1. Zr2Mo3Ir (space group R-3m, no. 166): PBEsol+DMFT Sommerfeld parameter γ 11.760 mJ/(mol K²)
2. Ti3Ag3S8 (space group R-3m): PBEsol+DMFT Sommerfeld parameter γ 10.70 mJ/(mol K²)
3. CaAgNi4 (space group I-4m2): PBEsol+DMFT Sommerfeld parameter γ 23.976 mJ/(mol K²)
4. BeFe2Si (space group Fm-3m, no. 225), using the CoFe2Si cell parameters: PBEsol+DMFT Sommerfeld parameter γ 19.196 mJ/(mol K²)
5. CoNi3Se4 (space group P-43m, no. 215), (110) in-plane biaxial strain of -1%: PBEsol+DMFT Sommerfeld parameter γ 30.752 mJ/(mol K²)
6. NbSi2C3 (space group P3m1, no. 156): PBEsol+DMFT Sommerfeld parameter γ 9.942 mJ/(mol K²)
7. MgNi4Ga3 (space group R-3m, no. 166), at a pressure of 2 GPa: PBEsol+DMFT Sommerfeld parameter γ 8.304 mJ/(mol K²)
8. NaFeS2 (space group C2/m): PBEsol+DMFT (remark: not the ground state) Sommerfeld parameter γ 6.524 mJ/(mol K²)
9. Ni2As (space group Fm-3m, no. 225): PBEsol+DMFT Sommerfeld parameter γ 7.554 mJ/(mol K²)
10. HfW2TiO8 (space group Immm): PBEsol+DMFT Sommerfeld parameter γ 7.54 mJ/(mol K²)
11. Co4PdNi (110) (space group Amm2, no. 38), d_slab = 4.3 Å: PBEsol+DMFT Sommerfeld parameter γ 180.90 mJ/(mol K²)
12. TiVSTe3 (space group P3m1, no. 156), using the TiTaSTe3 cell parameters: PBEsol+DMFT Sommerfeld parameter γ 50.028 mJ/(mol K²)